First-principles data

- Zn6Ga2Al in P-1: r2SCAN hyperbolic spectral bandwidth Δ(ħω) 0.00 eV, average interband ε₂ between 800 and 2500 nm 60
- Cd3HgZn2Te6 in Cm, +2% equibiaxial strain in (100): HISS computed band gap 1.59 eV
- CaCu3Ni4O12 in Im-3: r2SCAN mean local plus induced spin moment per Ni atom 0.75 Bohr magnetons
- KInCr2O8 in C2/m: HSE06 computed band gap 3.89 eV
- Ba2LaF8 in Immm: r2SCAN La quadrupolar coupling magnitude 54.9 MHz, highest nuclear quadrupole resonance frequency of lanthanum 11.7 MHz
- Ca2AlTaO6 in P21/c, at 300 K: r2SCAN 50% quantile of the κL-weighted phonon frequency distribution for a 100 nm grain size 95 cm⁻¹, 90% quantile of the κL-weighted phonon frequency distribution for a 100 nm grain size 379 cm⁻¹
- La2NiAg3 in Pmm2: r2SCAN closest Ni–Ag contact distance 2.61 Å, shortest Ag–Ag bond length 2.71 Å, closest La–Ni contact distance 2.93 Å, closest La–Ag contact distance 3.08 Å
- La2GaSi3 in Pmm2: PET-OMAD-S (machine-learned potential) atomic volume 21.3 Å³/atom
- ordered In0.75Ga0.25As0.75Sb0.25 in Pm: PBEsol softest optical mode frequency at q = 0 (negative if unstable) 30.97 cm⁻¹
- CaRuPd2Ga4 in R-3m: r2SCAN interband contribution to ε2 at 0.5 eV 34, interband contribution to ε2 at 0.75 eV 29, interband contribution to ε2 at 1 eV 21, interband contribution to ε2 at 1.25 eV 21, interband contribution to ε2 at 1.5 eV 20, interband contribution to ε2 at 2 eV 18
- sinoite (disilicon dinitride oxide), fluorine replacing nitrogen: r²SCAN with HSE06 band edges free-to-bound emission linewidth at 300 K (electron capture in charge state +2) 0.92 eV
- R-3 MgPdF6(0001) on Fm-3m CaF2(111): r²SCAN+rVV10 with HSE06 band edges valence band offset of MgPdF6 with respect to CaF2 -0.73 eV, conduction band offset of MgPdF6 with respect to CaF2 -5.99 eV
- Mg2TiO4 in P4122, Mg migration by the vacancy mechanism, charge: 2, path: the easiest that leads in all three directions: r²SCAN on a learned potential's paths 3D migration barrier 0.98 eV
- CaCu2GaSi in Imm2: r2SCAN orbital-resolved DOS at EF for Ca 3d (eV⁻¹ per Ca atom) 0.36, orbital-resolved DOS at EF for Cu 3d (eV⁻¹ per Cu atom) 0.11, orbital-resolved DOS at EF for Ga 4s (eV⁻¹ per Ga atom) 0.054, orbital-resolved DOS at EF for Ga 4p (eV⁻¹ per Ga atom) 0.30, orbital-resolved DOS at EF for Si 3p (eV⁻¹ per Si atom) 0.41
- zinc blende gallium phosphide, vacancy–zinc complex (V(P)–Zn(Ga)): HSE06 (remark: v_P can rearrange into a lower defect) pair binding energy for Fermi energy at the valence band edge (energy released on pairing) 1.44 eV, pair binding energy for Fermi energy at mid-gap (energy released on pairing) 0.86 eV, pair binding energy for neutral pair from neutral constituents (energy released on pairing) 2.16 eV
- MgPdCu4 in F-43m: r2SCAN orbital-resolved DOS at EF for Pd 4d (eV⁻¹ per Pd atom) 0.23, orbital-resolved DOS at EF for Cu 3d (eV⁻¹ per Cu atom) 0.12
- Sc3IrO6 in R-3: r2SCAN cohesive energy Ec including the spin-orbit interaction 6.59 eV per atom
- ThSiH in Cmcm: r2SCAN volume-normalised absorption cross-section of a small spherical particle in water over 400–700 nm 17 μm²/μm³, volume-normalised absorption cross-section of a small spherical particle in water over 700–1350 nm 5.7 μm²/μm³
- RaZn2O3 in I4/mmm: r2SCAN mean atoms-in-molecules (AIM) charge on Ra 1.58 e, mean atoms-in-molecules (AIM) charge on Zn 1.26 e, mean atoms-in-molecules (AIM) charge on O -1.37 e
- Ba2AgIn3Ge4 in P-4m2: r2SCAN reflectance at 450 nm 54 %, reflectance at 550 nm 54 %, reflectance at 633 nm 53 %, reflectance at 650 nm 52 %
- HfCrAl4 in Pmma: r2SCAN modulus of the Cr atomic spin moment with SO coupling 1.90 Bohr magnetons
- CoAs2O6 in P-31m: PBEsol+U ε∞ 4.51, ionic contribution to the dielectric constant 7.01, index of refraction 2.12, linear birefringence 0.144, reflectivity below the band gap 0.129, electronic dipole polarizability 11.5 Å³ per formula unit
- BaZr2O5 in C2/m, electrons: r²SCAN+SOC Seebeck coefficient (1e+18 cm⁻³ doping, 300 K) -528 uV/K, Seebeck coefficient (1e+19 cm⁻³ doping, 300 K) -331 uV/K, Seebeck coefficient (1e+20 cm⁻³ doping, 300 K) -150 uV/K, Seebeck coefficient (1e+21 cm⁻³ doping, 300 K) -31 uV/K
- Sc3In3UTe8 in R-3m: r²SCAN+rVV10 orbital-resolved DOS at EF for Sc 3d (eV⁻¹ per Sc atom) 0.16, orbital-resolved DOS at EF for In 5s (eV⁻¹ per In atom) 0.095, orbital-resolved DOS at EF for In 5p (eV⁻¹ per In atom) 0.020, orbital-resolved DOS at EF for U 6d (eV⁻¹ per U atom) 0.046, orbital-resolved DOS at EF for U 5f (eV⁻¹ per U atom) 2.05, orbital-resolved DOS at EF for Te 5s (eV⁻¹ per Te atom) 0.004
- ScPdSn in P-62m: r2SCAN orbital-resolved DOS at EF for Sc 3d (eV⁻¹ per Sc atom) 0.84, orbital-resolved DOS at EF for Pd 4d (eV⁻¹ per Pd atom) 0.35, orbital-resolved DOS at EF for Sn 5s (eV⁻¹ per Sn atom) 0.021, orbital-resolved DOS at EF for Sn 5p (eV⁻¹ per Sn atom) 0.45
- TiV2Cr in P4/mmm: HSE06 DOS within ~0.2 eV of EF 0.960 states/eV per atom, average Fermi velocity 3.550 10⁵ m/s
- Ba2Mg2Sb3 in C2/m: HSE06 computed minimum vertical gap between the valence and conduction bands 0.78 eV, bandgap calculated with spin–orbit coupling (SOC) 0.69 eV, computed minimum direct band gap with spin-orbit coupling 0.74 eV
- (010) kyanite-type Al2GeO5 surface, terminated by Al2O4 over AlGe2O4, from the bulk band edges: HSE06 surface electron affinity (EA) 2.19 eV
- (110) Ba6Fe8S15 surface in I4/m, terminated by half a layer of Ba2S over S: r2SCAN surface energy σ 0.54 J/m²
- Lu2C3N6 in R-3c, +1.6% axial strain along [1-100] at fixed cross-section: r2SCAN static dielectric constant ε0 8.5
- Pd9InSb2 in P-3m1, +2.25% [0001]/[1-100] shear strain: PBEsol (remark: without LO-TO splitting) ω_max(Γ) 207 cm⁻¹
- Pd2AgZn in Fm-3m, at 12 GPa: MS2 DOS within ~0.2 eV of EF 0.165 states/eV per atom, average Fermi velocity 10.50 10⁵ m/s